Computed values

When Ga1 H1 Se1 (space group P4_2/mmc) is calculated with r²SCAN, the ρ_calc is 5.21 g cm⁻³, the ΔE vs. competing phases is 269 meV per atom and the cohesive energy Ec is 2.76 eV atom⁻¹.
We ran r2SCAN+rVV10 with HSE06 band edges on MoTeSe/PtSeS bilayer and found that its Ec(MoTeSe) - Ec(PtSeS) is 0.365 eV.
We ran r2SCAN with spin–orbit coupling on holes in antifluorite Na2O (remark: The holes are so heavy that they may hop rather than move in bands, which the calculation assumes) and found that its peak relaxation-time-normalized power factor at 300 K is 39 ×10¹⁰ W/(m K² s), its peak relaxation-time-normalized power factor at 600 K is 47 ×10¹⁰ W/(m K² s) and its peak relaxation-time-normalized power factor at 900 K is 48 ×10¹⁰ W/(m K² s).
When Br4 Ca1 Li1 Na1 (space group Imma) is calculated with r2SCAN+rVV10 shifted to the HSE06 gap, the direct absorption edge (α = 1 μm⁻¹) is 5.91 eV, the theoretical absorption threshold measured from the band-gap energy is 0.13 eV, the direct absorption edge (α = 10 μm⁻¹) is 6.61 eV, the 589 nm absorption coefficient due to k-conserving transitions is 0.00 per μm and the ideal solar cell efficiency for a 0.5 μm thick absorber with direct absorption only is 0.0 %.
When Eu2Cu6P5 (space group I4/mmm) is calculated with r²SCAN, the ε1 at 633 nm is 8.3 and the imaginary permittivity ε″ at 633 nm is 11.
When In1 Ni6 Si1 (space group P4/mmm) is calculated with r²SCAN, the magnetic moment is 0.00 Bohr magnetons per atom.
When CrRu6Al5 (space group Cmmm) is calculated with r²SCAN, the CIE 1976 lightness is 80, the CIELAB a* is 2, the CIELAB b* is 4 and the chroma in the CIE L*a*b* colour space is 5.
We ran MACE-MPA-0 (machine-learned potential) on Cr5 Mg1 S8 (space group F-43m) and found that its K0 is 78 GPa.
We ran PET-OMat-S (machine-learned potential) on Ag1 Ni1 Sc2 (space group Fm-3m) and found that its longitudinal sound speed in the polycrystalline material is 4.658 km s⁻¹, its speed of sound (shear waves, polycrystal) is 2.136 km s⁻¹ and its elastic-constant Debye temperature TD is 273.0 K.
We ran r²SCAN on D8₈ Mn5Si3 and found that its small-sphere absorption in water over the 400–700 nm range is 16 μm²/μm³ and its small-sphere absorption in water over the 700–1350 nm range is 5.2 μm²/μm³.
When In2 Pt3 Te2 (space group R-3m) is calculated with PBEsol, the lowest Γ-point phonon frequency excluding acoustic modes (imaginary reported as negative) is -43.56 cm-1.
When a (0 1 1) slab of Au3 Ge1 La4 (space group Pmm2) (top layer La, then Au, Au, La, La and Ge) is calculated with r²SCAN, the work function Φ is 3.34 eV.
When C12H14MnN4O14 (space group P-1) is calculated with r2SCAN+U+rVV10, the Mn-site Vzz is -4.30 ×10²¹ V/m², the ηQ(Mn) is 0.88, the Mn NQCC (absolute value) is 34.3 MHz and the maximum manganese nuclear quadrupole resonance (NQR) frequency is 9.27 MHz.
When As1 Au2 La1 Sb1 (space group P4/nmm) is calculated with r²SCAN, the E_form is -0.64 eV atom⁻¹.
We ran r2SCAN+rVV10 on Br5 Ga1 In4 (space group I4/m) and found that its density of states effective mass for electrons is 1.2 m_0, its effective density of states in the conduction band at 300 K is 3.5e+19 per cm³, its energy separation between the two lowest conduction bands is 0.72 eV, its valence-band hole effective mass is 0.40 m_0, its hole density-of-states effective mass is 0.97 m_0 and its VB effective density of states at 300 K is 2.4e+19 per cm³.
When Hf1 Sb1 Ta1 (space group I4/mmm) is calculated with r²SCAN, the K0 is 142 GPa.
We ran r²SCAN on SrLa2Rh9 (space group R-3m) and found that its Sr 4d PDOS at EF (states/eV/Sr atom) is 0.27, its La 5d PDOS at EF (states/eV/La atom) is 0.23, its La 4f PDOS at EF (states/eV/La atom) is 0.045 and its Rh 4d PDOS at EF (states/eV/Rh atom) is 1.13.
We ran G₀W₀@HSE06 on Mg2 S3 Zn1 (space group Cmc2_1) and found that its min. Eg^dir (G0W0, HSE06 start) is 5.19 eV and its smallest vertical gap relative to the band gap Eg, both from HSE06-based G₀W₀ is 0.00 eV.
When Sn_Si in amorphous Hf18.18Si18.18N18.18O45.45 (at.%) (arithmetic mean over sites) is calculated with r²SCAN (remark: the same calculation in HSE06 failed its lab check in oxides; a learned potential made the glass), the (+1/0) charge transition level above the VBM is 0.18 eV, the (0/−1) charge transition level above the VBM is 2.48 eV, the (−1/−2) charge transition level above the VBM is 1.58 eV and the (0/−2) charge transition level above the VBM is 2.03 eV.
We ran MACE-MPA-0 (machine-learned potential) on Os1 Ta3 (space group Pm-3n) (ε_[110] = +0.75%, uniaxial) and found that its V/N is 16.9 Å³/atom.
When H1 Mo1 O2 (space group P2_1/m) is calculated with r2SCAN+U, the ρ_calc is 5.07 g cm⁻³ and the ΔE vs. competing phases is -14 meV per atom.
When HfTiV2Ge2 (space group I4mm) is calculated with r²SCAN, the Hf 5d PDOS at EF (states/eV/Hf atom) is 0.36, the Ti 3d PDOS at EF (states/eV/Ti atom) is 0.61, the V 3d PDOS at EF (states/eV/V atom) is 0.53, the Ge 4s PDOS at EF (states/eV/Ge atom) is 0.003 and the Ge 4p PDOS at EF (states/eV/Ge atom) is 0.092.
When Br8 Cs2 Ge3 (space group C2/m) is calculated with r2SCAN+rVV10 shifted to the HSE06 gap, the direct absorption edge (α = 1 μm⁻¹) is 3.75 eV, the theoretical absorption threshold measured from the band-gap energy is 0.32 eV, the direct absorption edge (α = 10 μm⁻¹) is 4.02 eV, the 589 nm absorption coefficient due to k-conserving transitions is 0.00 per μm and the ideal solar cell efficiency for a 0.5 μm thick absorber with direct absorption only is 0.6 %.
When Pd2 Sb1 Sn1 (space group Pmma) is calculated with r²SCAN, the average Pd Bader charge is -0.52 e, the average Sn Bader charge is 0.64 e and the average Sb Bader charge is 0.39 e.
We ran r²SCAN on double perovskite Ba2MgMoO6 (absolute temperature 300 K) and found that its ω at 50% κph accumulation (100 nm grains) is 88 cm-1 and its ω at 90% κph accumulation (100 nm grains) is 312 cm-1.
When Ba2 Cr1 Mn1 O6 (space group C2/m) is calculated with r2SCAN+U, the E_above_hull is 53 meV per atom and the ρ_calc is 5.78 g cm⁻³.
We ran r2SCAN+rVV10 on CaAg(010) on a TiW(111) [bcc (111)] substrate and found that its work per unit area to separate the interface into two free surfaces is 2.43 J/m2, its smallest cross-interface atomic separation is 2.92 angstrom and its contact potential is -1.54 eV.
When Ba1 Ca1 Pd1 Si3 (space group Fmmm) is calculated with r²SCAN, the V/N is 23.4 Å³/atom.
When Ag1 B1 Hg2 Se4 (space group I-4) is calculated with r2SCAN+rVV10, the Ag-site Vzz is -3.60 ×10²¹ V/m², the ηQ(Ag) is 0.00 and the ηQ(B) is 0.00.
When Al2 Bi1 P1 (space group I-42d) is calculated with r2SCAN+rVV10 shifted to the HSE06 gap, the n∞ is 3.21, the ε∞ is 10.3, the optical constant n at 589 nm is 3.80, the long-wavelength Δn is 0.027, the birefringence Δn at 589 nm is 0.016 and the direct absorption edge (α = 1 μm⁻¹) is 2.21 eV.
We ran PBEsol on B2 C2 O1 Zr4 (space group P-3m1) and found that its V/N is 11.7 Å³/atom.
We ran r2SCAN+rVV10 on As2 Se6 Te1 (space group C2/m) and found that its theoretical electronic band gap Eg with SOC included is 0.00 eV.